Simulation summary

La2Co3ZnGe4 (No. 115)
functional: DFT-r2SCAN
g(EF): 0.62 per eV per atom

Cd3HgS3Se (No. 156)
functional: DFT-r2SCAN
calculated Eg (direct): 0.755 eV

Pd2Cu5Ag (No. 139)
functional: DFT-r2SCAN
mean imaginary dielectric constant ε₂ due to interband transitions at wavelengths of 800 to 2500 nm: 16

V12GaGe3 (No. 47)
functional: DFT-r2SCAN
μ_0M_s: 0.19 T
spin polarization at the Fermi level: -35 %